compound; symmetry; system; method; remark; result
Y2Si4N7; Cm; -; r²SCAN; -; "mass per unit volume 4.05 g/cm^3; decomposition energy ΔEd (compound minus competing phases) 65 meV atom⁻¹; atomization energy per atom 6.10 eV/atom"
InP/In0.8125Al0.0625Ga0.125As heterostructure, pseudomorphic on InP(001); -; -; HSE06 + SOC; -; "barrier height for electrons going from InP to In0.8125Al0.0625Ga0.125As -0.366 eV; barrier height for holes going from InP to In0.8125Al0.0625Ga0.125As -0.496 eV; calculated energy gap of InP 1.384 eV; calculated energy gap of In0.8125Al0.0625Ga0.125As 0.522 eV"
Ba6ZnRu2O12; C2/m; -; r2SCAN shifted to the HSE06 gap; -; "static refractive index n(0) 2.26; electronic part of the relative permittivity (εel) 5.11; 589 nm refractive index 2.42; Δn (long-wavelength limit) 0.068; double refraction for 589 nm light 0.142; Vd 7.3"
monoclinic TaMn2Fe2Cd; C2; -; HSE; -; calculated E_gap 0.00 eV
orthorhombic CaSn2O3; Pnma; at T = 300 K; r2SCAN+rVV10; -; "lattice contribution to the thermal conductivity along a within one grain of size 100 nm 6.5 W/(m·K); lattice thermal conductivity κL of an individual 100 nm crystallite along the b axis 1.1 W/(m·K); grain-interior phonon thermal conductivity parallel to c at 100 nm grain size 2.9 W/(m·K)"
rhombohedral Sc4AgZnGa2; R-3m; Ta atom occupying a Sc lattice site (Ta_Sc) (8-fold site), 1 out of 16; HSE; -; near-Fermi-level density of states (DOS, window half-width ≈ 0.4 eV) 0.464 states/eV per atom
amorphous Ni51Ta49; -; -; r²SCAN; a learned potential made the glass; "mass density ρm 13.788 g/cm^3; average atomic coordination 12.353; bond length (mean) 2.733 Å; formation energy E_f -0.105 eV/atom"
hexagonal Na3Sb; P63/mmc; -; HSE06 + SOC; -; "undoped electrical conductivity over relaxation time at 600 K 0.00097 ×10¹⁸ per Ω m s; undoped electrical conductivity over relaxation time at 900 K 0.030 ×10¹⁸ per Ω m s"
orthorhombic La3Y4In4; Immm; -; r²SCAN; -; "La 5d PDOS at EF (states/eV/La atom) 0.69; La 4f PDOS at EF (states/eV/La atom) 0.075; Y 4d PDOS at EF (states/eV/Y atom) 0.83; In 5s PDOS at EF (states/eV/In atom) 0.018; In 5p PDOS at EF (states/eV/In atom) 0.23"
trigonal ordered CdTe0.8Se0.2; P3m1; -; r2SCAN+rVV10 shifted to the HSE06 gap; -; "static refractive index n(0) 2.63; electronic part of the relative permittivity (εel) 6.94; 589 nm refractive index 2.89; Δn (long-wavelength limit) 0.032; double refraction for 589 nm light 0.012; E_onset (direct absorption, α = 1/μm) 1.38 eV"
monoclinic HfZrTiN2; Cm; -; r2SCAN+rVV10; -; near-Fermi-level density of states (DOS, window half-width ≈ 0.2 eV) 0.389 states/eV per atom
rhombohedral Y2Co14Ga3; R3m; -; r²SCAN; -; "number of 4p electrons per gallium atom in filled states 2.7; centroid of the occupied Ga 4p PDOS (EF = 0) -3.57 eV"